First-principles data

Q: What does r2SCAN+rVV10 with HSE06 band edges give for a film of orthorhombic LaYO₃ (100) on orthorhombic PbZrO₃ (100)?
A: The valence offset (film less substrate) is -1.85 eV and the conduction offset (film less substrate) is 0.97 eV.

Task: estimate the r2SCAN+rVV10 with HSE06 band edges result for a film of antifluorite K₂S (110) on tetragonal CuInSe₂ (110), lattice match 2.
Answer: valence offset (film less substrate) -0.735 eV and conduction offset (film less substrate) 1.88 eV

Task: estimate the r2SCAN+rVV10 with dielectric-dependent hybrid r2SCAN band edges result for F-43m AlAs(110) on P-4m2 AlGaAs2(100) [zincblende (110)] (remark: not checked against measurements).
Answer: valence offset (film less substrate) -0.33 eV and conduction offset (film less substrate) 0.05 eV

Task: estimate the r2SCAN+rVV10 with HSE06 band edges result for a film of cubic SrS (100) on tetragonal NaMgAs (001).
Answer: valence offset (film less substrate) -1.34 eV and conduction offset (film less substrate) 0.320 eV

Q: What does r2SCAN+rVV10 with HSE06 band edges give for P42/mnm GeO2(110) on Pmc21 AlInN2(010) [wurtzite (10-10)]?
A: The valence offset (film less substrate) is -3.10 eV and the conduction offset (film less substrate) is -1.87 eV.

Task: estimate the r2SCAN+rVV10 with HSE06 band edges result for a film of tetragonal SnO (001) on orthorhombic GeSe (001).
Answer: valence offset (film less substrate) 0.289 eV and conduction offset (film less substrate) -0.801 eV

Q: What does r2SCAN+rVV10 give for a film of tetragonal AlInAs₂ (100) [zincblende (110)] on cubic InAs (110) (remark: not checked against measurements)?
A: The valence offset (film less substrate) is -0.20 eV and the conduction offset (film less substrate) is 0.90 eV.

Task: estimate the r2SCAN+rVV10 with HSE06 band edges result for a film of cubic GaP (110) on orthorhombic LiB₃O₅ (100).
Answer: valence offset (film less substrate) 4.27 eV and conduction offset (film less substrate) -1.93 eV

Task: estimate the r2SCAN+rVV10 with HSE06 band edges result for a film of cubic Si (110) on hexagonal AlN (112̄0).
Answer: valence offset (film less substrate) 2.91 eV and conduction offset (film less substrate) -1.62 eV
As measured, the interface of Si with AlN has a valence band offset of 2.8 eV (in size, film, XPS) and a conduction band offset of 2.3 eV (AlN's edge is the higher, film, evaluated from XPS band alignment).

Q: What does r2SCAN+rVV10 with HSE06 band edges give for a film of rhombohedral BaSiF₆ (112̄0) on rhombohedral Bi₂Se₃ (0001)?
A: The valence offset (film less substrate) is -4.45 eV and the conduction offset (film less substrate) is 5.64 eV.

Q: What does r2SCAN+rVV10 with HSE06 band edges give for a film of cubic CuBr (110) on tetragonal AlInP₂ (100) [zincblende (110)]?
A: The valence offset (film less substrate) is -0.230 eV and the conduction offset (film less substrate) is -0.229 eV.

Task: estimate the r2SCAN+rVV10 with HSE06 band edges result for I-42d AgGaSe2(101) on P3121 BaZnO2(01-12).
Answer: valence offset (film less substrate) 1.61 eV and conduction offset (film less substrate) -0.98 eV